A (131) slab of Mn2Ir (space group Cmcm) (Mn2Ir-terminated, with Mn2Ir beneath) was studied in r²SCAN, where its moment within spheres of topmost atoms (Mn) equals 3.94 μB. Within r²SCAN, the (101) surface of Ba6Fe8S15 (space group I4/m) (ending in half a plane of S over Fe) is found to have a moment within spheres of topmost atoms (Fe) of 3.00 μB. A (111) slab of Fe2MnGe (space group P4/mmm) (Fe2MnGe-terminated, with Fe2MnGe beneath) was studied in r²SCAN, where its moment within spheres of topmost atoms (Mn) equals 3.53 μB and its moment within spheres of topmost atoms (Fe) equals 2.76 μB. A (100) slab of CoGa4 (space group Im-3m) (terminated by a half layer of Co, with 4 Ga beneath) was studied in r²SCAN, where its moment within spheres of topmost atoms (Co) equals 1.12 μB. Within r²SCAN, a (110) slab of FeSb2 (space group Pnnm) (Sb-terminated, with Sb and 2 Fe beneath) is found to have a moment within spheres of topmost atoms (Fe) of 2.58 μB. Within r2SCAN+U, a (20-1) slab of K2Co(HPO3)2·2H2O (space group C2/m) (K-terminated, with O beneath) is found to have a moment within spheres of topmost atoms (Co) of 2.63 μB. Within r2SCAN+U, a (100) slab of BaVOF4 (space group Fdd2) (terminated by OF (out of OF3), with 2 F (out of OF3) and Ba2V2F2 beneath) is found to have a moment within spheres of topmost atoms (V) of 0.72 μB. Within r²SCAN, a (100) slab of PuMoB4 (space group Pbam) (B-terminated, with PuMoB2 beneath) is found to have a moment within spheres of topmost atoms (Pu) of 4.77 μB.